First-principles data

With DFT-r2SCAN, we obtain for the (110) surface plane of Fe4MgRh5 in P4/mmm (4.2 Å slab) a work function of 4.57 eV.
With DFT-r2SCAN, we obtain for the (001) surface of Ta5Si in Cmmm (ending in half a plane of Ta2Si over 3 Ta) a work function of 3.79 eV.